| Formula | Space group | Theory | Result |
|---|---|---|---|
| Sr-Ga compound Sr₂Ga₃ | Cmcm | DFT-r2SCAN | unit cell volume (20 atoms) 557.5 Å³ |
| Al₅InPAs₅ | R3 | DFT-r2SCAN | unit cell volume (hexagonal axes, 36 atoms) 837.9 Å³ |